DFT results

r²SCAN gives KCu2NbS4 in Ama2 a √⟨u²⟩ per Cartesian component for K at 0 K of 0.084 angstrom, a √⟨u²⟩ per Cartesian component for Cu at 0 K of 0.053 angstrom, a √⟨u²⟩ per Cartesian component for Nb at 0 K of 0.038 angstrom and a √⟨u²⟩ per Cartesian component for S at 0 K of 0.058 angstrom.
PBEsol gives Ir3Cu in Pmmm a lowest zone-center optical phonon frequency (negative if imaginary) of 116.3 1/cm, an EPC constant λ of 0.345 and an electron mean free path (EMFP) at 300 K of 6.537 nm.
HSE06 predicts that nitrogen on the boron site paired with a vacant boron site (NB–VB) in h-BN (remark: the host may rearrange around N_B–v_B(-3); N_B–v_B(-3) may not be converged; shallow levels aren't counted) has a lowest stable net charge of -3 e.
r2SCAN+rVV10 predicts that cubic BaO (100) covered by cubic AlP (110), fit 2 has a work per unit area to separate the interface into two free surfaces of 0.853 J/m², a minimum distance across the interface d_min of 1.75 angstrom and a dipole-induced potential shift at the interface of 2.68 eV.
r²SCAN gives Zr3NiIrCuAl3 in P-6 a mean atoms-in-molecules (AIM) basin volume for Zr of 14.2 Å^3, a mean atoms-in-molecules (AIM) basin volume for Ni of 24.7 Å^3, a mean atoms-in-molecules (AIM) basin volume for Ir of 29.2 Å^3, a mean atoms-in-molecules (AIM) basin volume for Cu of 21.0 Å^3 and a mean atoms-in-molecules (AIM) basin volume for Al of 10.6 Å^3.
r²SCAN predicts that the (110) surface of RhSn2 in I4/mcm (ending in Sn over 2 Rh) has an E_vac − EF of 4.48 eV.
HSE06+SOC gives positive charge carriers (holes) in GaSiS3 in P-31m a maximum S²σ/τ at 300 K of 21 ×10¹⁰ W/(m K² s), a maximum S²σ/τ at 600 K of 37 ×10¹⁰ W/(m K² s) and a maximum S²σ/τ at 900 K of 47 ×10¹⁰ W/(m K² s).
PBEsol predicts that IrIn2 in C2/m (+4.5% biaxial strain in (001), no Poisson relaxation) has a lowest zone-center optical phonon frequency (negative if imaginary) of 74.67 1/cm.
r²SCAN predicts that Ir3Au2In8 in Cmmm has a minimum iridium–indium bond distance d_min of 2.76 angstrom and a minimum gold–indium bond distance d_min of 2.78 angstrom.
r²SCAN gives KGdTa2O7 in P4/mmm a V/N of 14.8 Å³/atom.
HSE06 predicts that CoSb2O3Cl2 in P-1 has a largest magnitude of the magnetisation integrated over one Co-centred atomic sphere of 2.57 μB.
r2SCAN+rVV10 gives Ru (0001)/monolayer SnS (remark: the sheet didn't stay whole) an unrelaxed W_sep of 2.972 J/m², an interfacial spacing of 2.366 angstrom, a contact work function of 5.078 eV and a shift of the vacuum level caused by the 2D overlayer of -0.717 eV.
r²SCAN predicts that LaMg3 in P63/mmc (remark: metallic, and in good metals electrons carry most of the heat) has a Wiedemann–Franz estimate of κe at T = 300 K of 6.7 W/m-K, a ratio of bulk to shear moduli (K/G) of 2.41, a longitudinal speed of sound of 4.22 km s⁻¹, a transverse sound velocity of 2.18 km s⁻¹, an average elastic wave velocity vm of 2.44 km s⁻¹, a ΘD of 241 K and an amorphous limit of the lattice thermal conductivity of 0.52 W/m-K.
r2SCAN with HSE06 band edges predicts that the hydrogen interstitial (H_i) in MgGa2SiN4 in I-42m (in the growth limit that most favours this defect) has a defect formation energy of the +1 charge state for EF at the valence band edge of -0.43 eV and a defect formation energy of the -1 charge state for EF at the valence band edge of 5.87 eV.
r2SCAN+rVV10 gives orthorhombic W2C (101) covered by hexagonal NiSb (0001) a minimum distance across the interface d_min of 1.90 angstrom.
r2SCAN+rVV10 gives ScInTeSe in R3m a calculated smallest valence-to-conduction band separation at the same k-point of 0.87 eV and a calculated energy gap including spin-orbit interaction of 0.00 eV.
r²SCAN predicts that Na3Cr3TiSe8 in R-3m has a me* in the ab plane of 0.59 m0 and a c-axis electron effective mass of 32 m0.
r²SCAN predicts that Ti2Nb5B in Cmcm has a maximum local magnetic moment of 0.56 μB, a μ0M of 0.00 T, an unsigned degree of spin polarisation at EF of 0.00 % and an energy change from FM to the most stable non-FM ordering of -8 meV per magnetic atom.
r²SCAN predicts that Sc3RhO6 in R-3 (at 300 K) has a grain-interior phonon thermal conductivity parallel to a at 100 nm grain size of 9.4 W/m-K, a b-axis lattice thermal conductivity of a single 100 nm grain of 9.4 W/m-K and a grain-interior phonon thermal conductivity parallel to c at 100 nm grain size of 8.2 W/m-K.
r²SCAN predicts that Pt6CuSn in Fm-3m has a plasma energy of 4.17 eV, a root-mean-square Fermi velocity of 3.53 ×10⁵ m/s and a resistivity–mean free path product (ρλ) of 10.5 ×10⁻¹⁶ Ω m².
r²SCAN gives the nitrogen interstitial (N_i) in Mn5Si3-type Nb5Si3 a binding energy Eb of one inserted N atom of 3.89 eV, a V(host + one N atom) − V(host) of -1.5 Å^3 and a change in total magnetic moment of the cell on adding one N atom of 0.00 μB.
r²SCAN predicts that MgPdCuSi in F-43m has an electronic density of states at the Fermi level N(EF) of 0.25 per eV per atom.
HSE06 gives ZnFeSnO4 in Imma a calculated bandgap energy of 0.94 eV.
r2SCAN+rVV10 with HSE06 band edges gives the hydrogen interstitial (H_i) in ordered In0.5Ga0.5As in I-42d (remark: further charges may be stable) an ε(1+/1-) − Ev of 0.80 eV and an Ec − ε(1+/1-) of 0.06 eV.